Calculated properties

Q: What does rVV10 give for HfSeTe (space group P3m1) (+3.6% uniaxial strain along [11-20], other dimensions held) (remark: without LO-TO splitting)?
A: The highest phonon wavenumber at q = 0 (without LO–TO splitting) is 192 cm⁻¹.

Q: What does PET-OMAD-S (machine-learned potential) give for rhombohedral B2PSb (space group R3m, No. 160) (remark: without LO-TO splitting)?
A: The highest phonon wavenumber at q = 0 (without LO–TO splitting) is 769 cm⁻¹.